Simulation summary

Crystal	Symmetry	Case	Theory	Solution energy of In [eV]	In dissolution enthalpy under solute-saturated conditions [eV]	V(cell with one In solute) − V(pristine cell) [Å^3]
Fe2Si3	#164	dilute solid solution of indium	DFT (PBEsol)	1.82	1.82	10.0